Computed values

Crystal  Space group  Case  Method  Remark  Result
Sn3S3Se2Te  P3m1, No. 156  +0.8% biaxial strain in the (0001) plane  LDA  doubtful: the average over energy may be far from the value at the Fermi level itself, and can even change the other way  density of states within about 0.2 eV of the Fermi level 0.154 states/eV per atom
NbSeTe  -  ultrathin sheet, two layers, turned 180°, Se over a hollow  rev-vdW-DF2  -  density of states within about 0.2 eV of the Fermi level 1.009 states/eV per atom
MoW2Ta2  I4mm, No. 107  +3% uniaxial strain along [100]  LDA  -  density of states within about 0.2 eV of the Fermi level 0.484 states/eV per atom; energy relative to the unstrained cell 15.44 meV/atom; uniaxial stress, positive in tension 10.03 GPa
AlIr5  P4/mmm, No. 123  -  LDA (VWN)  -  density of states within about 0.2 eV of the Fermi level 1.169 states/eV per atom
Bi4Sb3Se  Pm, No. 6  -  PBEsol+D3(BJ)  -  density of states within about 0.2 eV of the Fermi level 0.499 states/eV per atom
Ni4FePd4  I4/mmm, No. 139  -  r2SCAN  -  density of states within about 0.2 eV of the Fermi level 0.685 states/eV per atom; spin polarisation near the Fermi level -63.25 %; largest spin moment on one atom 3.352 μB
Ga3Co4Ge  P4/mmm, No. 123  +1% uniaxial strain along [110], other dimensions held  r2SCAN  -  density of states within about 0.2 eV of the Fermi level 0.393 states/eV per atom; spin polarisation near the Fermi level 25.47 %; largest spin moment on one atom 0.786 μB; energy relative to the unstrained cell 1.042 meV/atom; uniaxial stress, positive in tension 2.808 GPa
MoSi2-type Ti2Pd  I4/mmm  +2.25% shear strain between [100] and [001]  LDA  -  density of states within about 0.2 eV of the Fermi level 0.665 states/eV per atom; mean Fermi velocity 3.998 10⁵ m/s
PtCo3N  Pm-3m, No. 221  +2% biaxial strain in the (001) plane, other dimensions held  HSE06  -  density of states within about 0.2 eV of the Fermi level 0.193 states/eV per atom; spin polarisation near the Fermi level -50.57 %; largest spin moment on one atom 2.108 μB; energy relative to the unstrained cell 11.30 meV/atom; mean in-plane stress, positive in tension 7.743 GPa
Pb2Co2ZrLa  P-3m1, No. 164  -  LDA  -  density of states within about 0.2 eV of the Fermi level 0.622 states/eV per atom
Y5GeTe4 (001)  I4/m, No. 87  6.0 Å film  PBEsol  -  density of states within about 0.2 eV of the Fermi level 0.548 states/eV per atom
1T-Nb2CS2  P-3m1  at 1 GPa  rev-vdW-DF2  -  density of states within about 0.2 eV of the Fermi level 0.284 states/eV per atom
Pd3Ir3Ge2Si  Amm2, No. 38  -  LAK  -  density of states within about 0.2 eV of the Fermi level 0.385 states/eV per atom
CrHf2N3  Immm, No. 71  +0.75% biaxial strain in the (001) plane  r2SCAN  -  density of states within about 0.2 eV of the Fermi level 0.245 states/eV per atom; spin polarisation near the Fermi level -10.26 %; largest spin moment on one atom 2.709 μB; energy relative to the unstrained cell 1.870 meV/atom; mean in-plane stress, positive in tension 3.628 GPa
W3Co  Fm-3m, No. 225  -  PBEsol  -  density of states within about 0.2 eV of the Fermi level 1.113 states/eV per atom; mean Fermi velocity 2.514 10⁵ m/s; spin polarisation near the Fermi level -13.98 %; largest spin moment on one atom 1.077 μB
PdHf2Si2  Immm, No. 71  -  PBEsol  -  density of states within about 0.2 eV of the Fermi level 0.537 states/eV per atom